First-principles data

| formula | space group | theory | result |
|---|---|---|---|
| Ba₂PtIrN₂ | Pmmm, No. 47 | r²SCAN | energy above hull 57 meV/atom; cohesive energy 5.13 eV/atom; states at Fermi level 0.29 per eV per atom; unenhanced Sommerfeld coefficient 4.02 mJ/(mol K²); density 9.17 g/cm³; formation energy with spin-orbit coupling -0.706 eV/atom |
| V₃CoNi₂ | P4/mmm, No. 123 | r²SCAN | energy above hull 59 meV/atom; cohesive energy 4.81 eV/atom; states at Fermi level 0.95 per eV per atom; unenhanced Sommerfeld coefficient 13.38 mJ/(mol K²); density 7.85 g/cm³ |